{"formula": "PaBaP2", "sg": "#166", "xc": "PBEsol", "formation energy [eV/atom]": -1.18}